{"compound": "AuInTe2", "space_group": "I-42d", "method": "DFT (PBEsol)", "cell volume per atom [A^3/atom]": 32.6}
{"compound": "SrGa2Te4", "space_group": "Cccm", "system": "electrons", "method": "HSE06 + spin-orbit coupling", "S (900 K, doping 1e+18 cm⁻³) [uV/K]": -434, "S (900 K, doping 1e+19 cm⁻³) [uV/K]": -258, "S (900 K, doping 1e+20 cm⁻³) [uV/K]": -98}
{"compound": "stannous telluride", "space_group": "R-3m", "method": "r²SCAN+rVV10", "min. optical phonon freq. at Γ (imag. as negative) [cm-1]": 51.64}
{"compound": "YZnPO", "space_group": "R-3m", "system": "T = 600 K", "method": "r2SCAN meta-GGA", "median mean free path of heat carriers [nm]": 30, "median heat-carrier speed [km s⁻¹]": 3.2, "median lifetime of heat-carrying phonons [ps]": 8.5}
{"compound": "K8Bi3Ta5O24", "space_group": "R3m", "method": "HSE06 hybrid DFT", "cell volume per atom [A^3/atom]": 13.2}
{"compound": "FeNiRh2", "space_group": "P4/mmm", "method": "r2SCAN meta-GGA", "small-sphere absorption in water over the 400–700 nm range [μm²/μm³]": 9.6, "small-sphere absorption in water over the 700–1350 nm range [μm²/μm³]": 3.2}
{"compound": "BaCu2F8", "space_group": "C2", "method": "r²SCAN + spin-orbit coupling", "remark": "The undoped crystal's own electrons and holes change the coefficient by 10 μV/K or more up to 10¹⁹ per cm³ at 900 K, and the second set's often at heavier doping and lower temperature too. Those values hang on the gap, and on giving electrons and holes the same relaxation time. r2SCAN usually makes a gap too narrow. HSE06 gives these bands a gap of 3.42 eV; The holes are so heavy that they may hop rather than move in bands, which the calculation assumes", "largest principal value of the undoped σ/τ tensor at 600 K [×10¹⁸ per Ω m s]": 0.00011, "largest principal value of the undoped σ/τ tensor at 900 K [×10¹⁸ per Ω m s]": 0.0082, "second-largest principal value of intrinsic σ/τ at 600 K [×10¹⁸ per Ω m s]": 9.2e-05, "second-largest principal value of intrinsic σ/τ at 900 K [×10¹⁸ per Ω m s]": 0.0069, "undoped σ/τ along the least conducting axis at 600 K [×10¹⁸ per Ω m s]": 4.6e-05, "undoped σ/τ along the least conducting axis at 900 K [×10¹⁸ per Ω m s]": 0.0029}
{"compound": "Ba2Al2P2O", "space_group": "I4/mmm", "system": "in the Ba2Sc2P2O lattice", "method": "BLYP", "calculated E_g [eV]": 0.00}
{"compound": "FeGeVO5", "space_group": "C2/c", "method": "r²SCAN+U", "remark": "not an altermagnet", "current spin polarization P (maximized over direction) [%]": 0.00, "max. AM spin splitting [eV]": 0.00, "avg. altermagnetic splitting ΔE_avg [eV]": 0.000}
{"compound": "I-42d MgGeAs2(001) on C2/c Ba2ZnO3(001), fit 2", "method": "r²SCAN+rVV10", "separation work [J/m^2]": 1.32, "shortest nearest-neighbour distance across the interface [angstrom]": 1.80}
{"compound": "K2ScRuO6", "space_group": "Fm-3m", "method": "MACE-MPA-0 (machine-learned potential)", "Voigt–Reuss–Hill shear modulus [GPa]": 65.06, "E_Hill [GPa]": 166.0, "C11 [GPa]": 238.7, "C12 [GPa]": 65.69, "C44 [GPa]": 53.70, "polycrystalline Poisson's ratio ν (Hill average)": 0.276}
{"compound": "AlCr4Se8 (111) surface", "space_group": "F-43m", "system": "top layer Al, then 4 Se", "method": "r2SCAN meta-GGA", "electron work function [eV]": 6.25}